DFT results

| Crystal | Functional | Unit-cell volume [Å³] | Number of formula units Z | Volume per atom [Å³] |
|---|---|---|---|---|
| magnesium monoxide (MgO) | PBEsol | 75.12 | 4 | 9.390 |